Computed values

* Ba2Zn3Ga4Al (space group P-4m2, No. 115): DFT (r2SCAN) Ba 5p orbital occupancy per atom 5.9, barycentre of the filled part of the Ba 5p band referenced to the Fermi energy -13.30 eV, Zn 3d orbital occupancy per atom 10, barycentre of the filled part of the Zn 3d band referenced to the Fermi energy -7.33 eV, Ga 4s orbital occupancy per atom 1.4, barycentre of the filled part of the Ga 4s band referenced to the Fermi energy -5.97 eV
* La5InS4 (space group I4/m): r²SCAN+rVV10 D(EF) 0.40 per eV per atom
* P4/mmm TiAl(110) on P-4m2 Ga2AsP(100) [zincblende (110)]: r²SCAN+rVV10 shortest interatomic distance across the interface 2.43 angstrom, interface dipole potential step ΔV -0.46 eV
* RbBSe3 (space group P21/c), P on Se's site, site 4e at 0.44 0.68 0.68: r²SCAN+rVV10 with HSE06 band edges (+1/0) CTL above the VBM 0.53 eV, (+1/0) CTL below the CBM 1.97 eV, (0/-1) CTL above the VBM 0.86 eV, (0/-1) CTL below the CBM 1.64 eV
* InGa3Al4Sb8 (space group R3m, No. 160): DFT (PBEsol) elastic tensor component C44 24.90 GPa, Poisson's ratio (Voigt–Reuss–Hill average) 0.267, calculated Vickers hardness (empirical relation) 4.280 GPa, longitudinal acoustic velocity (polycrystalline average) 4.249 km/s, transverse acoustic velocity vT in polycrystalline form 2.397 km/s, Debye temperature derived from elastic moduli 256.7 K
* ordered AlP0.5Sb0.5 (space group R3m, No. 160), at 3 GPa: B1WC calculated Eg^dir 1.435 eV
* Na4U3NpN8 (space group R-3m, No. 166): DFT (r2SCAN) U–N nearest-neighbor distance 2.24 angstrom, Np–N nearest-neighbor distance 2.34 angstrom, Na–N nearest-neighbor distance 2.64 angstrom
* V5Fe (space group Cmmm): DFT (r2SCAN) d ln M/d ln V 13.0, inverse volume compressibility 152 GPa
* LaAgCd (space group P-6m2): DFT (r2SCAN) product of resistivity and electron mean free path along the least favourable axis 19.8 ×10⁻¹⁶ Ω m²
* Cs3TbBi2Te6 (space group C2/m): r²SCAN+rVV10 V/N 40 A^3/atom
* CdO (space group R3m, No. 160): DFT (r2SCAN) average QTAIM charge of Cd 1.21 e, average QTAIM charge of O -1.21 e
* C13H9Fe2NO6S (space group P-1, No. 2): r²SCAN+rVV10 conduction-band effective mass 12.00 m₀
* Mo4Cu3 (space group Fmmm), +3.6% uniaxial strain along [001]: DFT (PBEsol) density of states N(E) averaged over approximately EF ± 0.2 eV 0.635 states/eV per atom, strain energy per atom 7.176 meV per atom, uniaxial stress (+ tensile, − compressive) 4.528 GPa
* BaSr2UO6 (space group Pc, No. 7): DFT (r2SCAN) mean Bader atomic volume of barium 24.0 Å³, mean Bader atomic volume of strontium 17.2 Å³, mean Bader atomic volume of uranium 14.1 Å³, mean Bader atomic volume of oxygen 15.9 Å³
* Ba2Pt2Ga2SnPbGe2 (space group C2, No. 5): DFT (PBEsol) calculated band-gap energy 0.0 eV
* LuPt2B (space group P6222, No. 180), holes: r²SCAN + spin-orbit coupling (remark: The undoped crystal's own electrons and holes change the coefficient by 10 μV/K or more up to 10²¹ per cm³ at 300 K, up to 10²¹ at 600 K and up to 10²¹ at 900 K, and the second set's often at heavier doping and lower temperature too. Those values, of which some even have their sign reversed, hang on the overlap, and on giving electrons and holes the same relaxation time. r2SCAN can close a real gap. HSE06 gives these bands no gap) S (300 K, doping 1e+18 cm⁻³) 14 μV/K, S (300 K, doping 1e+19 cm⁻³) 14 μV/K, S (300 K, doping 1e+20 cm⁻³) 16 μV/K, S (300 K, doping 1e+21 cm⁻³) 22 μV/K